Simulation summary

compound	space group	functional	harmonic heat capacity at 298 K by HSE06 [J/(mol K)]
orthorhombic chromium dioxide (CrO2)	Pnma, no. 62	HSE06, harmonic, at constant volume	51.6